First-principles data

Calculations on orthorhombic La₂PTe [#59] with r2SCAN yield a cell volume of 248.1 Å³ and a number of atoms in the cell of 8.